Calculated properties

## Cu3VO6 (Cmc21)
r2SCAN results
EFG tensor eigenvalue V_zz for V: -0.78 ×10²¹ V/m²
η of the EFG at V: 0.45
modulus of the vanadium nuclear quadrupole coupling e²Qq/h: 0.980 MHz
highest NQR transition frequency for V: 0.205 MHz

## LaAg2Al2 (P4/nmm, tetragonal)
r2SCAN results
EFG tensor eigenvalue V_zz for La: 5.48 ×10²¹ V/m²
η of the EFG at La: 0.00
modulus of the lanthanum nuclear quadrupole coupling e²Qq/h: 27.3 MHz
highest NQR transition frequency for La: 5.84 MHz

## LaInO3 (P63cm)
r2SCAN results
EFG tensor eigenvalue V_zz for In: -16.8 ×10²¹ V/m²
η of the EFG at In: 0.04
modulus of the indium nuclear quadrupole coupling e²Qq/h: 314 MHz
highest NQR transition frequency for In: 52.4 MHz

## La6CoIr2 (P2_1/c, monoclinic)
r2SCAN results
EFG tensor eigenvalue V_zz for Co: 3.88 ×10²¹ V/m²
η of the EFG at Co: 0.22
modulus of the cobalt nuclear quadrupole coupling e²Qq/h: 39.4 MHz
highest NQR transition frequency for Co: 8.40 MHz

## CaCrO3 (P-1)
r2SCAN+U results
EFG tensor eigenvalue V_zz for Ca: 0.85 ×10²¹ V/m²
η of the EFG at Ca: 0.70
modulus of the calcium nuclear quadrupole coupling e²Qq/h: 0.835 MHz
highest NQR transition frequency for Ca: 0.170 MHz
EFG tensor eigenvalue V_zz for Cr: -5.66 ×10²¹ V/m²
η of the EFG at Cr: 0.74

## Co2Ni2Pt5 (C2/m)
r2SCAN results
EFG tensor eigenvalue V_zz for Co: -3.92 ×10²¹ V/m²
η of the EFG at Co: 0.41
modulus of the cobalt nuclear quadrupole coupling e²Qq/h: 39.8 MHz
highest NQR transition frequency for Co: 8.37 MHz
EFG tensor eigenvalue V_zz for Ni: 2.24 ×10²¹ V/m²
η of the EFG at Ni: 0.42

## Y2Al3 (Cmce, orthorhombic)
r2SCAN results
EFG tensor eigenvalue V_zz for Y: -1.30 ×10²¹ V/m²
η of the EFG at Y: 0.83

## CaPaBr6 (C2/m, monoclinic)
r2SCAN+rVV10 results
EFG tensor eigenvalue V_zz for Ca: -1.04 ×10²¹ V/m²
η of the EFG at Ca: 0.83
modulus of the calcium nuclear quadrupole coupling e²Qq/h: 1.02 MHz
highest NQR transition frequency for Ca: 0.203 MHz

## ScMg2ZrAg2Au2 (P-4m2, tetragonal)
r2SCAN results
EFG tensor eigenvalue V_zz for Sc: 0.19 ×10²¹ V/m²
η of the EFG at Sc: 0.00
modulus of the scandium nuclear quadrupole coupling e²Qq/h: 1.01 MHz
highest NQR transition frequency for Sc: 0.216 MHz
EFG tensor eigenvalue V_zz for Zr: -0.86 ×10²¹ V/m²
η of the EFG at Zr: 0.00

## SrAs2Se4 (P1, triclinic)
r2SCAN+rVV10 results
EFG tensor eigenvalue V_zz for Sr: -3.38 ×10²¹ V/m²
η of the EFG at Sr: 0.34
modulus of the strontium nuclear quadrupole coupling e²Qq/h: 25.0 MHz
highest NQR transition frequency for Sr: 4.12 MHz

## NaTbS2 (R-3m, rhombohedral)
r2SCAN results
EFG tensor eigenvalue V_zz for Na: -0.124 ×10²¹ V/m²
η of the EFG at Na: 0.00
modulus of the sodium nuclear quadrupole coupling e²Qq/h: 0.311 MHz
highest NQR transition frequency for Na: 0.155 MHz
EFG tensor eigenvalue V_zz for S: -0.023 ×10²¹ V/m²
η of the EFG at S: 0.00

## MgHfMoO6 (P42nm)
r2SCAN results
EFG tensor eigenvalue V_zz for Mg: 0.34 ×10²¹ V/m²
η of the EFG at Mg: 0.38
modulus of the magnesium nuclear quadrupole coupling e²Qq/h: 1.62 MHz
highest NQR transition frequency for Mg: 0.472 MHz
EFG tensor eigenvalue V_zz for Hf: 10.9 ×10²¹ V/m²
η of the EFG at Hf: 0.13